DFT results

crystal; space group; case; theory; remark; result
Sr2CaWN4; #31; -; r2SCAN; -; "b-axis hole mass mh,b 1.1 m₀; mh* (∥ c) 2.2 m₀; hole eff. mass (a direction) 3.3 m₀"
CuMn2(PO4)3; #2; for T = 300 K; r2SCAN+U; -; "a-axis lattice thermal conductivity of a single 100 nm grain 1.7 W/mK; intragranular κ_lat along the b axis (grain size 100 nm) 1.8 W/mK; κL along c in a single 100 nm grain 1.6 W/mK"
Cu2UBr6; #15; -; r2SCAN+rVV10; -; magnetic moment 0.00 Bohr magnetons per atom
Zn2PtO4; #95; -; r2SCAN; -; static relative permittivity 10.5
AgAlTeSe; #9; -; r2SCAN+rVV10; -; "elastic shear modulus 17.0 GPa; modulus of elasticity 46.2 GPa; Poisson's ratio 0.36; volumetric mass density 5.22 g/cm³; bulk modulus of elasticity 55.1 GPa; universal anisotropy index (5G_V/GR + KV/KR − 6) 0.83"
NaTlO2; #166; -; r2SCAN; -; "principal EFG component Vzz at the Na site -0.04 ×10²¹ V/m²; asymmetry parameter of the electric field gradient at Na 0.00; Na quadrupolar coupling constant CQ (absolute value) 0.102 MHz; highest nuclear quadrupole resonance frequency of sodium 0.051 MHz; principal EFG component Vzz at the Tl site 7.46 ×10²¹ V/m²; asymmetry parameter of the electric field gradient at Tl 0.00"
Mg2TiPd3; #123; -; r2SCAN; -; volume per atom 15.9 A^3/atom
SrY2Se3; #71; -; r2SCAN+rVV10; -; "interband ε2 at 3 eV 0.92; interband ε2 at 5 eV 6.8"
La3MoO6; R-3; at 300 K; r2SCAN+U; -; "median mean free path (MFP) of heat-conducting phonons 100 nm; median vg (heat carriers) 2.5 km/s; κ-weighted median phonon relaxation time 29 ps"
Y2MgZrO; #123; -; r2SCAN; -; "color coordinate L* 77; CIE a* -4; CIE b* -2; CIE 1976 a,b chroma 5"
BaPt(PO4)2; #12; for T = 300 K; r2SCAN; -; median speed of heat-carrying phonons along the lowest-κ direction 1.6 km/s
Zr2SeS3; C2/m; Ni on Zr's site, site 4i at 0.25 0 0.12; r2SCAN+rVV10 with HSE06 band edges; further charges may be stable; "unpaired electron count at charge 0 0.00; unpaired electron count at charge -1 1; unpaired electron count at charge -2 2"
Ca2Mg(PO4)2·2H2O; #2; holes; HSE06 with spin–orbit coupling; -; "600 K Seebeck coefficient when doped to 1e+18 carriers per cubic centimeter 748 uV/K; 600 K Seebeck coefficient when doped to 1e+19 carriers per cubic centimeter 550 uV/K; 600 K Seebeck coefficient when doped to 1e+20 carriers per cubic centimeter 353 uV/K; 600 K Seebeck coefficient when doped to 1e+21 carriers per cubic centimeter 167 uV/K"
ZnInGaSeS3; #1; -; r2SCAN; -; "Fröhlich coupling constant α for electrons 0.625; stabilisation energy of the electron polaron 21 meV; m*_pol (electron) 0.24 m₀; hole Fröhlich parameter αh 1.38; polaronic binding energy of a hole 46 meV; mean energy of the longitudinal polar phonons 33 meV"
GaGeAsSe glass (atomic ratio Ga:Ge:As:Se = 16:24:21:39); -; -; r2SCAN with HSE06's shift; a learned potential made the glass; refractive index n at λ = 1550 nm 3.402
As2TeSe2; #160; -; r2SCAN; -; magnetic moment 0.00 Bohr magnetons per atom
NiW3(PO4)6; #1; -; r2SCAN+U; -; "me* at 3° from c 3.1 m₀; effective mass of electrons at an angle of 4° to the crystallographic b axis 4.6 m₀; me* at 2° from the (100) plane normal 18 m₀"
PdAu2Ga4; #12; -; r2SCAN; -; "principal EFG component Vzz at the Pd site -6.08 ×10²¹ V/m²; asymmetry parameter of the electric field gradient at Pd 0.83; Pd quadrupolar coupling constant CQ (absolute value) 97.0 MHz; highest nuclear quadrupole resonance frequency of palladium 26.4 MHz"
Ca2V2O7(O2); #15; -; r2SCAN; -; "maximum phonon frequency 1603 cm⁻¹; ⟨ωph⟩ 378 cm⁻¹; θD (from mean phonon frequency) 726 K; largest gap in the phonon spectrum 626 cm⁻¹; vibrational energy at 0 K 70.4 meV/atom; constant-volume specific heat (Cv, 298 K) 0.749 J g⁻¹ K⁻¹"
AgAl3As2Se2; #115; -; r2SCAN; -; hole effective mass (harmonic mean over directions) 0.416 m₀
Pb2V3O9; #1; -; r2SCAN+U; -; "density-of-states mass of conduction electrons 7.0 m₀; effective conduction band density of states (300 K) 4.6e+20 cm⁻³; energy separation to the next conduction band of the same spin 0.08 eV; hole eff. mass 27 m₀; density of states effective mass of holes 9.9 m₀; NV (300 K) 7.8e+20 cm⁻³"
SrCaTi2N4; #99; -; vdW-DF2; -; calculated electronic band gap 0.94 eV
V2CN; #156; in the Ta2CN lattice; PET-OMat-S (machine-learned potential); -; lowest q = 0 optical phonon frequency ν_opt (minus sign if imaginary) 152.8 cm⁻¹
Cs2PtTeO6; P-3m1; -; HSE06; -; calculated electronic band gap 4.58 eV